First-principles data

orthorhombic Ni₂Ti₂SiGe (space group Pmc2₁, orthorhombic), 4/4 superlattice by r2SCAN+rVV10 -> volume 13.2 Å³ per atom
orthorhombic CoYC (space group Cmcm, orthorhombic) by r²SCAN -> volume 16.2 Å³ per atom